Computed values

Q: What does r2SCAN give for RhSiS (P21/c)?
A: The volume of the unit cell (12 atoms) is 186.9 Å³.

Q: What does PET-MAD-S 1.6 (machine-learned potential) give for CSi2 (Cm)?
A: The unit cell volume is 318.1 Å³ and the number of atoms in the cell is 24.